First-principles data

Calculations on Hf2ON2 (P1) with r²SCAN yield an elastic constant (C45) of 8.4 GPa, an elastic constant (C46) of -0.5 GPa and an elastic constant (C56) of -0.9 GPa.

With PBEsol, we obtain for KLiAg3NBr2 (R3m) a volume of 21 Å³/atom.

With DD-RSH-CAM, we obtain for interstitial Nb in InNbO4 (P2/c) a transition level above valence band (+5/+4) of 3.30 eV, a transition level below conduction band (+5/+4) of 2.65 eV, a transition level above valence band (+4/+3) of 3.62 eV, a transition level below conduction band (+4/+3) of 2.33 eV, a transition level above valence band (+3/+2) of 3.66 eV and a transition level below conduction band (+3/+2) of 2.29 eV.

With HSE06, we obtain for Li2Tl2SSe3 (C2) a volume of 26 Å³/atom.

Calculations on a (21-34) slab of Ca3WO6 (tricalcium tungstate) (R-3) (top layer Ca, then CaO3) with r²SCAN yield an outer atoms move out from slab middle (Ca) of -0.22 Å.

Calculations on cobalt protactinium rhenium oxide (Co2PaReO8) (Cmmm) with r²SCAN+U yield a formation energy of -2.2 eV/atom.

Calculations on Sn6As2Te3S (C2/m) with r²SCAN+rVV10 yield a states at the Fermi level per eV per atom of its element (S 3p) of 0.18.

With r²SCAN, we obtain for beta-tantalum metal (P4_2/mnm) a phonon-limited resistivity at 300 K along the best direction of 168.66 μΩ cm.

With r²SCAN+rVV10, we obtain for epsilon-InSe (P-6m2) a volume of 29 Å³/atom.

With r²SCAN, we obtain for Cu2AlGeS4 (I-42m) a permittivity at 633 nm (ε1) of 5.7 and a permittivity at 633 nm (ε2) of 3.5.

Calculations on AgBF4 (silver(I) tetrafluoroborate) (Pnma) with r²SCAN+rVV10 yield a formation energy of -2.5 eV/atom.

With r²SCAN+rVV10, we obtain for GeSbTe3 (R-3) a calculated layer band gap of 0.98 eV, a calculated layer least direct gap of 1.40 eV and a calculated layer band gap with spin-orbit coupling of 0.85 eV.

With PBEsol, we obtain for TaPd2Cu (I4/mmm) an elastic constant C13 of 177.0 GPa, an elastic constant C33 of 342.2 GPa, an elastic constant C44 of 107.4 GPa and a Poisson's ratio (Hill average) of 0.340.

With r²SCAN, we obtain for titanium germanide (Ti6Ge5) (Ibam) an absorption of a small sphere in water (400 to 700 nm) of 14 μm²/μm³ and an absorption of a small sphere in water (700 to 1350 nm) of 4.5 μm²/μm³.

Calculations on neutral molybdenum on the iridium site in Zr-Ti-Mo-Ir compound ZrTiMoIr (F-43m) (32-atom supercell, referenced to the pure elements) with r²SCAN+SOC yield a formation energy of 2.5 eV.

Calculations on ordered Cd0.75Zn0.25Te (I-42m) with r²SCAN yield a rms displacement along one axis (Zn, 0 K) of 5.1 pm, a rms displacement along one axis (Zn, 300 K) of 13.5 pm, a rms displacement along one axis (Cd, 0 K) of 4.8 pm, a rms displacement along one axis (Cd, 300 K) of 14.6 pm, a rms displacement along one axis (Te, 0 K) of 4.2 pm and a rms displacement along one axis (Te, 300 K) of 12.2 pm.